| Crystal | Space group | Functional | Result |
|---|---|---|---|
| TaWMn4 | F-43m | DFT (r2SCAN) | EFG V_zz (Ta) -0.30 ×10²¹ V/m²; asymmetry parameter of the electric field gradient at Ta 0.00; magnitude of C_Q(Ta) 22.8 MHz; highest-frequency Ta NQR line 4.89 MHz; EFG V_zz (W) 4.05 ×10²¹ V/m²; asymmetry parameter of the electric field gradient at W 0.00 |
| LaAu4Ge2 | Cmmm | DFT (r2SCAN) | interband ε_2 at 0.5 eV 43; interband ε_2 at 0.75 eV 41; interband ε_2 at 1 eV 33; interband ε_2 at 1.25 eV 25; interband ε_2 at 1.5 eV 19; interband ε_2 at 2 eV 16 |
| Mo3Al2Ge4 | C2 | DFT (r2SCAN) | unscreened Drude ħω_p 2.43 eV; minimum unscreened plasma energy over polarizations 2.07 eV; lowest-energy plasmon 20.12 eV; percentage of solar radiation absorbed by an opaque slab 52 %; visible light transmittance of a 10 nm film 20 %; width of the photon-energy range with hyperbolic dispersion 0.00 eV |
| SrMnIrGe2 | I-4m2 | DFT (r2SCAN) | DOS(E_F) 0.36 per eV per atom |
| Mg2SeS | P-4m2 | DFT (r2SCAN) | E_above_hull 26 meV per atom; E_coh per atom 3.77 eV atom⁻¹; ρ_calc 2.71 g/cc |
| RbVBP2O8(OH) | P21/c | r2SCAN+U | elastic modulus c11 104 GPa; elastic modulus c12 25.7 GPa; elastic modulus c13 37.7 GPa; elastic modulus c22 60.7 GPa; elastic modulus c23 31.9 GPa; elastic modulus c33 126 GPa |
| LiFeO2 | Fd-3m | hybrid DFT (HSE06) | calculated bandgap 2.32 eV |
| CsNpTe2Cl | P21/m | hybrid DFT (HSE06) | calculated bandgap 1.40 eV |